First-principles data

## ZnBaOTe [P6₃mc]
r2SCAN results
refractive index n⊥ for polarisation normal to c: 2.450
refractive index nc (E ∥ c): 2.141